First-principles data

## Sn2HgI4 in R-3m
r2SCAN+rVV10 results
electron density of states mass: 0.37 m_e
effective density of conduction states at 300 K: 5.7e+18 per cm³
distance to the next conduction band: 0.08 eV
hole mass: 0.66 m_e
hole density of states mass: 0.65 m_e
effective density of valence states at 300 K: 1.3e+19 per cm³

## Zr4As3 in I-43d, neutral Zr interstitial, 28-atom cell
LAK results
density of states within about 0.4 eV of the Fermi level: 0.530 states/eV per atom

## InAl5PSb5 in P3m1, on the lattice of InGa5PSb5
r²SCAN results
mean distance to the nearest neighbour: 2.602 Å
mean distance from the Al site to its 4 nearest neighbours: 2.625 Å

## Cu6Pt2Mn in C2/m, (1 0 0) face, t_film = 15.8 Å
r²SCAN results
remark: not the ground state
net magnetic moment: 0.49 μB/atom

## Mn2CdI6 in C2/m
r2SCAN+U+rVV10 results
net magnetic moment: 0.00 μB/atom

## Zr2Co21B6 in Fm-3m
r²SCAN results
largest atomic moment: 2.13 μB
magnetisation: 1.09 T
size of the spin polarisation at Fermi level: 63 %
lead of parallel spins over the best other order: 19 meV per magnetic atom

## Si0.75Ge0.25–Si0.9375Sn0.0625 heterointerface on a (110) Si substrate
HSE06 with spin–orbit coupling results
electron barrier from the first layer into the second: -0.134 eV
hole barrier from the first layer into the second: 0.006 eV
theoretical first layer's gap: 0.907 eV
theoretical second layer's gap: 0.778 eV

## Ca3O2 in Pmmn
r²SCAN results
volume: 18.8 Å³/atom

## TiCoBi2O6 in Pm
r2SCAN+U results
electron mass (at 6° from c): 0.38 m_e
electron mass (along b): 0.40 m_e
electron mass (at 6° from the normal to the bc plane): 0.43 m_e

## Zn2Mg2STe3 in Pm
DD-PBE0 results
theoretical widest gap near the Fermi level: 2.522 eV
theoretical gap between filled and empty levels: 2.522 eV

## SnRhTe in P21/c, free holes
r2SCAN with spin–orbit coupling results
remark: The undoped crystal's own electrons and holes change the coefficient by 10 μV/K or more up to 10¹⁸ per cm³ at 300 K, up to 10¹⁹ at 600 K and up to 10²⁰ at 900 K, and the second set's often at heavier doping and lower temperature too. Those values hang on the gap, and on giving electrons and holes the same relaxation time. r2SCAN usually makes a gap too narrow. HSE06 gives these bands a gap of 0.49 eV
highest power factor over relaxation time (with a coefficient of at least 100 microvolt per K, 300 K): 13 ×10¹⁰ W/(m K² s)

## VCaF6 in P-1
r2SCAN+U results
elastic constant (C11): 22.7 GPa
elastic constant (C12): -12.8 GPa
elastic constant (C13): 9.0 GPa
elastic constant (C22): 25.7 GPa
elastic constant (C23): 10.2 GPa
elastic constant (C33): 43.5 GPa

## TiZr4N5 in R-3m
r²SCAN results
least plasma energy over polarisations: 7.30 eV
ratio of the second-greatest to the greatest of the three principal plasma energies: 0.99
share of sunlight that a flat surface absorbs: 14 %
transmittance of daylight through a film 10 nm thick: 66 %
plasmonic quality −ε1/ε2 at 633 nm: 6.03
reflectance at 633 nm: 92 %

## Ga2CdBr2Cl2 in C2/m
r2SCAN with spin–orbit coupling results
valence spin splitting: 0.00 meV
valence spin splitting coefficient α: 0.00 eV Å
conduction spin splitting: 0.00 meV
conduction spin splitting coefficient α: 0.00 eV Å

## SbTaO4 in Pnc2
HSE06+BSE results
binding energy of the lowest direct exciton: 0.450 eV
energy of the lowest bright exciton: 3.624 eV
refractive index at 589 nm with excitons: 2.673
expt.: SbTaO4 (stibiotantalite, Pna21): refractive index 2.374 (at 589 nm, least principal value, natural mineral)

## Ge(IO3)4 in P-1
r2SCAN+rVV10 results
electron mass within layers: 1.7 m_e
electron density of states mass: 2.0 m_e
effective density of conduction states at 300 K: 7.1e+19 per cm³
distance to the next conduction band: 0.50 eV
hole mass: 1.8 m_e
hole mass within layers: 2.2 m_e

## LaB3O6 in C2/c, at 300 K
r²SCAN results
cubic forces at classical thermal displacements percent of harmonic: 12
four phonon percent of heat carrying phonons scattering: 12
tunnelling percent of conductivity: 7

## Al3Ag2Eu in P6/mmm
r²SCAN results
colour CIELAB (L*): 83
colour CIELAB (a*): -2
colour CIELAB (b*): 8
colour CIELAB (C*): 9

## Co4ScSb2 in P42/mnm, (1 0 0) face, t_film = 10.9 Å
PBEsol+DMFT results
largest lasting moment of a d shell in the paramagnet: 1.349 μB
largest instantaneous moment of a d shell: 1.754 μB
mass enhancement of the quasiparticles: 2.464

## NaCl-type yttrium monosulfide
r2SCAN+D4 results
bulk modulus: 103 GPa
expt.: bulk modulus 93 GPa

## Ta5HfC6 in C2/m
r²SCAN results
elastic constant (C46): 45.3 GPa

## SnCuSbSe3 in P21/m
r2SCAN+rVV10 shifted to the HSE06 gap results
refractive index at 589 nm (along b): 5.00
refractive index at 589 nm (perpendicular to the bc plane): 4.39
refractive index at 589 nm (along c): 4.38

## FeCrVNb in F-43m
r²SCAN results
site moments (Nb): -0.52 μB
site moments (V): -1.64 μB
site moments (Cr): 1.61 μB
site moments (Fe): 2.27 μB

## ZnNb3 in Pm-3n, (2 1 0) face
r²SCAN results
work function: 4.10 eV